{"compound": "Ti3Ag7Ga2", "space_group": "No. 123", "method": "r2SCAN+rVV10", "maximum plasma frequency over all directions [eV]": 5.32, "range of the plasma energy ħω_p over all directions (highest minus lowest) [eV]": 2.99}
{"compound": "Mo2CoB2", "space_group": "No. 71", "method": "r²SCAN", "modulus of elasticity in shear [GPa]": 211, "tensile modulus [GPa]": 521}